Simulation summary

| Compound | Space group | System | Theory | Remark | Result |
|---|---|---|---|---|---|
| trigonal PdLaSbO$_{6}$ | P$\bar{3}$1c | positive charge carriers (holes) | r2SCAN + SOC | The holes are so heavy that they may hop rather than move in bands, which the calculation assumes | Seebeck coefficient α for a doping density of 1e+18/cm³ at 900 K 866 μV/K; Seebeck coefficient α for a doping density of 1e+19/cm³ at 900 K 667 μV/K; Seebeck coefficient α for a doping density of 1e+20/cm³ at 900 K 469 μV/K; Seebeck coefficient α for a doping density of 1e+21/cm³ at 900 K 270 μV/K |
| rhombohedral La$_{2}$OSeF$_{2}$ | R$\bar{3}$m | conduction electrons | HSE06 + SOC | - | Seebeck coefficient α for a doping density of 1e+18/cm³ at 900 K -682 μV/K; Seebeck coefficient α for a doping density of 1e+19/cm³ at 900 K -483 μV/K; Seebeck coefficient α for a doping density of 1e+20/cm³ at 900 K -286 μV/K; Seebeck coefficient α for a doping density of 1e+21/cm³ at 900 K -102 μV/K |
| Y3SbO3 | C2/m | holes | r2SCAN + SOC | The undoped crystal's own electrons and holes change the coefficient by 10 μV/K or more up to 10¹⁸ per cm³ at 600 K and up to 10¹⁹ at 900 K, and the second set's often at heavier doping and lower temperature too. Those values hang on the gap, and on giving electrons and holes the same relaxation time. r2SCAN usually makes a gap too narrow. HSE06 gives these bands a gap of 0.95 eV | Seebeck coefficient α for a doping density of 1e+18/cm³ at 900 K 404 μV/K; Seebeck coefficient α for a doping density of 1e+19/cm³ at 900 K 412 μV/K; Seebeck coefficient α for a doping density of 1e+20/cm³ at 900 K 262 μV/K; Seebeck coefficient α for a doping density of 1e+21/cm³ at 900 K 80 μV/K |
| Sr5Bi2Te2S6 | P-3m1 | holes | r2SCAN + SOC | The undoped crystal's own electrons and holes change the coefficient by 10 μV/K or more up to 10¹⁸ per cm³ at 600 K and up to 10¹⁹ at 900 K, and the second set's often at heavier doping and lower temperature too. Those values, of which some even have their sign reversed, hang on the gap, and on giving electrons and holes the same relaxation time. r2SCAN usually makes a gap too narrow. HSE06 gives these bands a gap of 0.61 eV | Seebeck coefficient α for a doping density of 1e+18/cm³ at 900 K -130 μV/K; Seebeck coefficient α for a doping density of 1e+19/cm³ at 900 K 245 μV/K; Seebeck coefficient α for a doping density of 1e+20/cm³ at 900 K 140 μV/K; Seebeck coefficient α for a doping density of 1e+21/cm³ at 900 K 65 μV/K |
| tetragonal TlSb$_{4}$F$_{13}$ | I$\bar{4}$ | conduction electrons | HSE06 + SOC | - | Seebeck coefficient α for a doping density of 1e+18/cm³ at 900 K -729 μV/K; Seebeck coefficient α for a doping density of 1e+19/cm³ at 900 K -530 μV/K; Seebeck coefficient α for a doping density of 1e+20/cm³ at 900 K -335 μV/K; Seebeck coefficient α for a doping density of 1e+21/cm³ at 900 K -155 μV/K |
| orthorhombic WYB$_{4}$ | Pbam | conduction electrons | HSE06 + SOC | - | Seebeck coefficient α for a doping density of 1e+18/cm³ at 900 K -61 μV/K; Seebeck coefficient α for a doping density of 1e+19/cm³ at 900 K -150 μV/K; Seebeck coefficient α for a doping density of 1e+20/cm³ at 900 K -293 μV/K; Seebeck coefficient α for a doping density of 1e+21/cm³ at 900 K -129 μV/K |
| FeAs2 | Pnnm | holes | r2SCAN + SOC | The undoped crystal's own electrons and holes change the coefficient by 10 μV/K or more up to 10¹⁹ per cm³ at 600 K and up to 10²⁰ at 900 K, and the second set's often at heavier doping and lower temperature too. Those values, of which some even have their sign reversed, hang on the gap, and on giving electrons and holes the same relaxation time. r2SCAN usually makes a gap too narrow. HSE06 gives these bands a gap of 1.29 eV | Seebeck coefficient α for a doping density of 1e+18/cm³ at 900 K -102 μV/K; Seebeck coefficient α for a doping density of 1e+19/cm³ at 900 K -71 μV/K; Seebeck coefficient α for a doping density of 1e+20/cm³ at 900 K 205 μV/K; Seebeck coefficient α for a doping density of 1e+21/cm³ at 900 K 278 μV/K |
| tetragonal ordered MgSn$_{0.5}$Si$_{0.5}$P$_{2}$ | I$\bar{4}$ | conduction electrons | HSE06 + SOC | - | Seebeck coefficient α for a doping density of 1e+18/cm³ at 900 K -644 μV/K; Seebeck coefficient α for a doping density of 1e+19/cm³ at 900 K -447 μV/K; Seebeck coefficient α for a doping density of 1e+20/cm³ at 900 K -262 μV/K; Seebeck coefficient α for a doping density of 1e+21/cm³ at 900 K -118 μV/K |
| trigonal ScAgS$_{2}$ | P$\bar{3}$m1 | positive charge carriers (holes) | HSE06 + SOC | - | Seebeck coefficient α for a doping density of 1e+18/cm³ at 900 K 747 μV/K; Seebeck coefficient α for a doping density of 1e+19/cm³ at 900 K 549 μV/K; Seebeck coefficient α for a doping density of 1e+20/cm³ at 900 K 356 μV/K; Seebeck coefficient α for a doping density of 1e+21/cm³ at 900 K 180 μV/K |
| orthorhombic BiSeI | Pnma | positive charge carriers (holes) | HSE06 + SOC | - | Seebeck coefficient α for a doping density of 1e+18/cm³ at 900 K 737 μV/K; Seebeck coefficient α for a doping density of 1e+19/cm³ at 900 K 555 μV/K; Seebeck coefficient α for a doping density of 1e+20/cm³ at 900 K 358 μV/K; Seebeck coefficient α for a doping density of 1e+21/cm³ at 900 K 173 μV/K |
| hexagonal ZnRbF$_{3}$ | - | conduction electrons | HSE06 + SOC | - | Seebeck coefficient α for a doping density of 1e+18/cm³ at 900 K -537 μV/K; Seebeck coefficient α for a doping density of 1e+19/cm³ at 900 K -341 μV/K; Seebeck coefficient α for a doping density of 1e+20/cm³ at 900 K -160 μV/K |
| Pb4Zr3TiO12 | I4mm | electrons | r2SCAN + SOC | - | Seebeck coefficient α for a doping density of 1e+18/cm³ at 900 K -512 μV/K; Seebeck coefficient α for a doping density of 1e+19/cm³ at 900 K -316 μV/K; Seebeck coefficient α for a doping density of 1e+20/cm³ at 900 K -141 μV/K; Seebeck coefficient α for a doping density of 1e+21/cm³ at 900 K -56 μV/K |